{"compound": "In in contact with 3C-SiC(110)", "method": "r2SCAN", "interface energy E_int [J m-2]": 1.93}
{"compound": "TiTe in contact with 3C-SiC(001)", "method": "r2SCAN", "interface energy E_int [J m-2]": 1.77}
{"compound": "RuZn3 on Ge(001)", "method": "r2SCAN", "interface energy E_int [J m-2]": 0.95}
{"compound": "Pd2Ge on Si(111)", "method": "r2SCAN", "interface energy E_int [J m-2]": -0.19}
{"compound": "Ca in contact with BeTe(110)", "method": "r2SCAN", "interface energy E_int [J m-2]": -3.48}
{"compound": "Ag on In2AsP(110)", "method": "r2SCAN", "interface energy E_int [J m-2]": 0.724}
{"compound": "NbAl3 in contact with AlP(001)", "method": "r2SCAN", "interface energy E_int [J m-2]": 1.28}
{"compound": "Hf3Rh5 on Si(001)", "method": "r2SCAN", "interface energy E_int [J m-2]": 0.31}